Computed values

Crystal, Space group, Method, Result
Si5C2Ge3, R3m, HSE12s, unit cell volume (hexagonal axes) 494.1 Å³; number of formula units Z 3
LuGa2AlO6, R3, MACE-MPA-0 (machine-learned potential), unit cell volume (hexagonal axes) 315.8 Å³; number of formula units Z 3
Mg2SSe, P3m1, PET-OMAD-S (machine-learned potential), unit cell volume 97.09 Å³; number of formula units Z 1
Pb12Ti11MoO35F, P4mm, r²SCAN, unit cell volume (Z = 1) 781.2 Å³; volume per atom 13.02 Å³
EuUS2, P4/nmm, r²SCAN, unit cell volume 189.4 Å³; number of atoms in the cell 8
VAl5, P6322, r2SCAN+D3(BJ), unit cell volume (Z = 2) 177.1 Å³
KSrRhF6, P312, AM05, unit cell volume (Z = 1) 150.0 Å³; volume per atom 16.67 Å³
α-trisilicon tetranitride, P31c, r²SCAN, unit cell volume 292.4 Å³; number of atoms in the cell 28
Ca4SnPbO8, P2/m, GGA-PBE, unit cell volume 194.6 Å³; number of atoms in the cell 14; volume per atom 13.90 Å³
ordered Cd0.75Hg0.25Te0.5Se0.5, Pm, PET-OMAD-S (machine-learned potential), unit cell volume 249.9 Å³; number of atoms in the cell 8
NaY7C4, P-6m2, r²SCAN, unit cell volume 283.6 Å³; number of atoms in the cell 12; volume per atom 23.63 Å³
Pb2NbSnO6, P4/mmm, BLYP, unit cell volume 150.2 Å³; number of formula units Z 1